formula & symmetry & functional & remark & top optical phonon [cm⁻¹] \\
\hline
rock-salt TiC & Fm-3m & DFT (PBEsol) & without LO-TO splitting & 541 \\